Compound & Space group & Theory & Result \\
\hline
Ti3Pt4Zn2 & C2/m & r2SCAN & E$_{hull}$ 83 meV atom⁻¹; atomization energy per atom 5.22 eV atom⁻¹; DOS at the Fermi level 0.72 per eV per atom; band-structure Sommerfeld coefficient γ$_{band}$ 15.30 mJ/(mol K²); volumetric mass density 12.44 g/cc; SOC-corrected formation energy -0.791 eV atom⁻¹ \\
Hf$_2$SnN & R3m, rhombohedral & r2SCAN & E$_{hull}$ 70 meV atom⁻¹; atomization energy per atom 6.28 eV atom⁻¹; DOS at the Fermi level 0.33 per eV per atom; band-structure Sommerfeld coefficient γ$_{band}$ 3.16 mJ/(mol K²); volumetric mass density 12.24 g/cc; SOC-corrected formation energy -1.087 eV atom⁻¹ \\
NbPdSi & P2$_1$/m, monoclinic & r2SCAN & E$_{hull}$ 34 meV atom⁻¹; atomization energy per atom 5.75 eV atom⁻¹; DOS at the Fermi level 0.50 per eV per atom; band-structure Sommerfeld coefficient γ$_{band}$ 3.51 mJ/(mol K²); volumetric mass density 8.32 g/cc \\
Tb$_4$FeGa$_{12}$ & Im$\bar{3}$m, cubic & r2SCAN & E$_{hull}$ 9 meV atom⁻¹; DOS at the Fermi level 0.25 per eV per atom; band-structure Sommerfeld coefficient γ$_{band}$ 9.9 mJ/(mol K²); volumetric mass density 8.11 g/cc; net magnetic moment excluding 4f moments 1.94 μB per formula unit \\
LaNi5In & P63/mmc & r2SCAN & E$_{hull}$ 0.0 meV atom⁻¹; atomization energy per atom 4.49 eV atom⁻¹; DOS at the Fermi level 0.80 per eV per atom; band-structure Sommerfeld coefficient γ$_{band}$ 13.30 mJ/(mol K²); volumetric mass density 8.75 g/cc \\
YPdAu$_2$ & Pmmn, orthorhombic & r2SCAN & E$_{hull}$ 3 meV atom⁻¹; atomization energy per atom 4.58 eV atom⁻¹; DOS at the Fermi level 0.34 per eV per atom; band-structure Sommerfeld coefficient γ$_{band}$ 3.20 mJ/(mol K²); volumetric mass density 13 g/cc; SOC-corrected formation energy -0.824 eV atom⁻¹ \\
Ca2Pd5Cu2Ge & P4/mbm & r2SCAN & E$_{hull}$ 67 meV atom⁻¹; atomization energy per atom 4.15 eV atom⁻¹; DOS at the Fermi level 0.34 per eV per atom; band-structure Sommerfeld coefficient γ$_{band}$ 8.0 mJ/(mol K²); volumetric mass density 8.12 g/cc \\
Pd$_6$Cu$_5$Ge & Cmmm, orthorhombic & r2SCAN & E$_{hull}$ 0.0 meV atom⁻¹; atomization energy per atom 4.24 eV atom⁻¹; DOS at the Fermi level 0.19 per eV per atom; band-structure Sommerfeld coefficient γ$_{band}$ 5.4 mJ/(mol K²); volumetric mass density 10.64 g/cc \\
Ac$_2$Ga$_2$S & R$\bar{3}$m, rhombohedral & r²SCAN+rVV10 & E$_{hull}$ 0.0 meV atom⁻¹; atomization energy per atom 4.79 eV atom⁻¹; DOS at the Fermi level 0.37 per eV per atom; band-structure Sommerfeld coefficient γ$_{band}$ 4.30 mJ/(mol K²); volumetric mass density 7.71 g/cc; SOC-corrected formation energy -1.419 eV atom⁻¹ \\
Mg3Ni2Zn & Fd-3m & r2SCAN & E$_{hull}$ 0.0 meV atom⁻¹; atomization energy per atom 2.84 eV atom⁻¹; DOS at the Fermi level 0.62 per eV per atom; band-structure Sommerfeld coefficient γ$_{band}$ 8.82 mJ/(mol K²); volumetric mass density 4.58 g/cc \\
WCo$_3$ & I4/mmm, tetragonal & r2SCAN & E$_{hull}$ 137 meV atom⁻¹; atomization energy per atom 5.40 eV atom⁻¹; DOS at the Fermi level 0.57 per eV per atom; band-structure Sommerfeld coefficient γ$_{band}$ 5.36 mJ/(mol K²); volumetric mass density 13.01 g/cc; SOC-corrected formation energy 0.142 eV atom⁻¹ \\
NbPd12Au3 & P4/mmm & r2SCAN & E$_{hull}$ 22 meV atom⁻¹; atomization energy per atom 4.31 eV atom⁻¹; DOS at the Fermi level 0.80 per eV per atom; band-structure Sommerfeld coefficient γ$_{band}$ 30.2 mJ/(mol K²); volumetric mass density 13.14 g/cc; SOC-corrected formation energy -0.191 eV atom⁻¹ \\
Ni$_{21}$In$_2$P$_6$ & Fm$\bar{3}$m, cubic & r2SCAN & E$_{hull}$ 0.0 meV atom⁻¹; atomization energy per atom 4.65 eV atom⁻¹; DOS at the Fermi level 0.39 per eV per atom; band-structure Sommerfeld coefficient γ$_{band}$ 26.7 mJ/(mol K²); volumetric mass density 8.23 g/cc \\
La$_2$Co$_4$GeSi$_3$ & P4mm, tetragonal & r2SCAN & E$_{hull}$ 2 meV atom⁻¹; atomization energy per atom 5.09 eV atom⁻¹; DOS at the Fermi level 0.59 per eV per atom; band-structure Sommerfeld coefficient γ$_{band}$ 14.0 mJ/(mol K²); volumetric mass density 6.75 g/cc \\
BaPuTi$_2$O$_6$ & Pmmm, orthorhombic & r²SCAN+U & E$_{hull}$ 13 meV atom⁻¹; DOS at the Fermi level 0.35 per eV per atom; band-structure Sommerfeld coefficient γ$_{band}$ 8.4 mJ/(mol K²); volumetric mass density 7.69 g/cc; SOC-corrected formation energy -3.372 eV atom⁻¹ \\
K$_2$Cu$_2$IrO$_6$ & R$\bar{3}$m, rhombohedral & r²SCAN+U & E$_{hull}$ 123 meV atom⁻¹; DOS at the Fermi level 0.36 per eV per atom; band-structure Sommerfeld coefficient γ$_{band}$ 9.3 mJ/(mol K²); volumetric mass density 5.23 g/cc; SOC-corrected formation energy -1.055 eV atom⁻¹ \\
Fe$_4$Ir$_3$Pd & Pmmm, orthorhombic & r2SCAN & E$_{hull}$ 28 meV atom⁻¹; atomization energy per atom 5.68 eV atom⁻¹; DOS at the Fermi level 0.46 per eV per atom; band-structure Sommerfeld coefficient γ$_{band}$ 8.72 mJ/(mol K²); volumetric mass density 14.02 g/cc; SOC-corrected formation energy -0.155 eV atom⁻¹ \\
Pt8SiB2 & C2/m & r2SCAN & E$_{hull}$ 74 meV atom⁻¹; atomization energy per atom 6.00 eV atom⁻¹; DOS at the Fermi level 0.34 per eV per atom; band-structure Sommerfeld coefficient γ$_{band}$ 8.8 mJ/(mol K²); volumetric mass density 17.1 g/cc; SOC-corrected formation energy -0.277 eV atom⁻¹ \\
LaMg$_8$Ir$_4$ & I4/mmm, tetragonal & r2SCAN & E$_{hull}$ 86 meV atom⁻¹; atomization energy per atom 3.90 eV atom⁻¹; DOS at the Fermi level 0.46 per eV per atom; band-structure Sommerfeld coefficient γ$_{band}$ 14.0 mJ/(mol K²); volumetric mass density 7.61 g/cc; SOC-corrected formation energy -0.346 eV atom⁻¹ \\
ScZr$_2$Zn$_3$ & P4/mmm, tetragonal & r2SCAN & E$_{hull}$ 8 meV atom⁻¹; atomization energy per atom 3.65 eV atom⁻¹; DOS at the Fermi level 0.70 per eV per atom; band-structure Sommerfeld coefficient γ$_{band}$ 9.96 mJ/(mol K²); volumetric mass density 6.39 g/cc \\
HfNiPt$_2$ & P4/mmm, tetragonal & r2SCAN & E$_{hull}$ 0.0 meV atom⁻¹; atomization energy per atom 6.56 eV atom⁻¹; DOS at the Fermi level 0.11 per eV per atom; band-structure Sommerfeld coefficient γ$_{band}$ 1.00 mJ/(mol K²); volumetric mass density 17.33 g/cc; SOC-corrected formation energy -0.950 eV atom⁻¹ \\
Fe$_2$CoPt & I4/mmm, tetragonal & r2SCAN & E$_{hull}$ 98 meV atom⁻¹; atomization energy per atom 5.12 eV atom⁻¹; DOS at the Fermi level 0.63 per eV per atom; band-structure Sommerfeld coefficient γ$_{band}$ 5.96 mJ/(mol K²); volumetric mass density 11.79 g/cc; SOC-corrected formation energy -0.178 eV atom⁻¹ \\
FeNi$_{15}$Sb$_4$ & P4/mmm, tetragonal & r2SCAN & E$_{hull}$ 41 meV atom⁻¹; atomization energy per atom 4.32 eV atom⁻¹; DOS at the Fermi level 0.88 per eV per atom; band-structure Sommerfeld coefficient γ$_{band}$ 41.6 mJ/(mol K²); volumetric mass density 9.65 g/cc; SOC-corrected formation energy -0.085 eV atom⁻¹ \\
Mo$_2$RhIr & Pmm2, orthorhombic & r2SCAN & E$_{hull}$ 0.0 meV atom⁻¹; atomization energy per atom 6.23 eV atom⁻¹; DOS at the Fermi level 0.69 per eV per atom; band-structure Sommerfeld coefficient γ$_{band}$ 6.48 mJ/(mol K²); volumetric mass density 13.84 g/cc; SOC-corrected formation energy -0.270 eV atom⁻¹ \\